Computed values

- Ca2SrBa3S6 in C2/m: r2SCAN+rVV10 and r2SCAN strongest infrared line 183 cm-1, strongest infrared line's intensity 1214 km/mol, total infrared intensity 4778 km/mol, highest polar longitudinal frequency 299 cm-1
- K2MgSnTe4 in I-42m, at 300 K: r2SCAN+rVV10 median speed (heat carriers along the best direction) 1.2 km/s, median lifetime (heat carriers along the best direction) 9.7 ps
- MnMo3B4 in Pmm2: r²SCAN magnetisation 0.40 T, spin polarisation at Fermi level -5 %
- Ga2Er in P6/mmm: r²SCAN electrons per atom (filled shells, Er 5d) 2.0, band centre from the Fermi level (filled shells, Er 5d) -2.21 eV, electrons per atom (filled shells, Ga 4s) 0.9, band centre from the Fermi level (filled shells, Ga 4s) -7.41 eV, electrons per atom (filled shells, Ga 4p) 2.4, band centre from the Fermi level (filled shells, Ga 4p) -3.02 eV
- AgRuV2 in Cmmm: r²SCAN net magnetic moment 0.0 μB/atom
- IrYB in P6_3mc: r²SCAN density 9.76 g/cm³, energy above competing phases 96 meV/atom, cohesive energy 6.55 eV/atom, states at Fermi level 0.66 per eV per atom
- LaBa3C4 in I4/mmm: OFR2 (remark: doubtful: a missing or small moment may come from starting with too little spin, or none) density of states within about 0.2 eV of the Fermi level 0.999 states/eV per atom
- CsH2 in C2/m: r²SCAN formation energy -0.2 eV/atom
- Pb2CsFrF6 in Fm-3m, -0.8% biaxial strain in the (111) plane: PET-MAD-S 1.6 (machine-learned potential) lowest optical phonon at the zone centre (negative if imaginary) -51.83 cm⁻¹
- Fe2LaSiP in I4mm: r²SCAN (remark: With all its spins parallel, the crystal lies 71 meV per spin above this order in r2SCAN, which is far less than in the model. So its spins don't follow the model, and none of these values can be relied on) mean field temperature 462 K, Curie Weiss temperature -673 K, magnon bandwidth 434 meV, fastest magnon speed 100 km/s, slowest magnon speed 45 km/s
- a-Sb36Te38Se26: r2SCAN with HSE06's shift (remark: a learned potential made the glass; this method failed a lab check: Tauc gap, between like materials) calculated Tauc gap 0.855 eV
- GaNiSc in C2/m: r²SCAN mean Bader basin volume (Sc) 11.2 Å³, mean Bader basin volume (Ni) 17.6 Å³, mean Bader basin volume (Ga) 18.2 Å³
- Sr4GeN4 in C2/c: r²SCAN mean phonon frequency (Sr) 136 cm-1, mean phonon frequency (Ge) 248 cm-1, mean phonon frequency (N) 399 cm-1
- C10H18O2 in P2_1: r2SCAN+rVV10 electron mass (along b) 4.7 m_e, electron mass (at 6° from c) 10 m_e
- ScAgS2 in P3m1: HSE calculated band gap 2.6 eV
- Cu4Cd2S3Se3 in P3m1: PET-MAD-S 1.6 (machine-learned potential) bulk modulus 68 GPa
- V6AlSn in Pm-3: r²SCAN formation energy -0.2 eV/atom
- α-germanium(II) telluride in R3m, +1.5% shear strain between [0001] and [1-100]: r²SCAN energy relative to the unstrained cell 0.523 meV/atom, shear stress 0.385 GPa
- Ca8Sb5As in I-4: r2SCAN+rVV10 states at the Fermi level per eV per atom of its element (Ca 3d) 0.28, states at the Fermi level per eV per atom of its element (Sb 5s) 0.007, states at the Fermi level per eV per atom of its element (Sb 5p) 1.25, states at the Fermi level per eV per atom of its element (As 4s) 0.005, states at the Fermi level per eV per atom of its element (As 4p) 0.54
- ZnPt5Fe4 in P4/mmm: r²SCAN permittivity at 633 nm (ε1) 1.3, permittivity at 633 nm (ε2) 26
- Zn12Cu6Fe in R-3: r²SCAN states at the Fermi level 0.27 per eV per atom
- LaYSc2 in Cmmm: r²SCAN field gradient Vzz (Sc) 2.16 ×10²¹ V/m², field gradient's asymmetry (Sc) 0.04, quadrupole coupling size (Sc) 11.5 MHz, highest NQR line (Sc) 2.46 MHz
- Co2NiPt6 in Fmmm: r²SCAN states at Fermi level with spin-orbit coupling 0.71 per eV per atom, cohesive energy with spin-orbit coupling 5.09 eV/atom
- Sc3SeS3 in I4_132: r²SCAN field gradient Vzz (S) 1.00 ×10²¹ V/m², field gradient's asymmetry (S) 0.74, quadrupole coupling size (S) 1.67 MHz, highest NQR line (S) 0.911 MHz